Simulation summary

Compound	Space group	Case	Functional	Remark	Result
Re(0001) on LiNbO3(11−20) (lithium niobate structure)	-	-	r2SCAN+rVV10	-	interfacial separation 1.29 Å
ordered RuGe0.125Si0.875	P4/mmm	neutral vacancy on the Ru sublattice (V_Ru) (next to 8 Si), pure-element reservoirs, 32-atom supercell	optB88-vdW	doubtful: it includes the strain energy of another functional's geometry	ΔEf 1.93 eV